{"compound": "HfZrNi6(10-11)", "space_group": "P63/mmc", "system": "non-spin-polarized", "method": "DFT (r2SCAN)", "surface energy σ [J/m^2]": 2.44}
{"compound": "La3AlTe6", "space_group": "Cmc21", "system": "(221) surface", "method": "DFT (r2SCAN)", "surface energy σ [J/m^2]": 0.39}